DFT results

Compound  Space group  Method  Electron density of states mass [m_e]  Effective density of conduction states at 300 K [per cm³]  Distance to the next conduction band [eV]  Hole mass [m_e]  Hole density of states mass [m_e]  Effective density of valence states at 300 K [per cm³]
Ac2ScInO6  P21/c  r²SCAN  0.39  6.1e+18  0.34  1.3  1.2  3.4e+19